Simulation summary

Crystal & Symmetry & Functional & Remark & Energy relative to the P3m1 order [meV/atom] \\
\hline
CdZnO2 & P1 & r2SCAN & doubtful: it includes the strain energy of another functional's geometry & -24.44 \\